Calculated properties

crystal  symmetry  theory  result
monoclinic K2GeBr4  C2/m, No. 12  rev-vdW-DF2  volume of the conventional unit cell (Z = 2) 447.6 Å³; volume per atom 31.97 Å³
GaB4P5  R3m  r²SCAN  volume of the conventional unit cell (hexagonal axes, 30 atoms) 394.9 Å³